Crystal & Space group & Theory & Remark & Energy of mixing from Pt and Rh in the Fm-3m structure [meV/atom] \\
\hline
cubic RhPt$_{3}$ & Pm$\bar{3}$m, no. 221 & LDA & doubtful: it includes the strain energy of another functional's geometry & -8.100 \\